Task: estimate the SevenNet-l3i5 (machine-learned potential) result for Pt5InP (space group P4/mmm).
Answer: volume of the unit cell (7 atoms) 113.3 Å³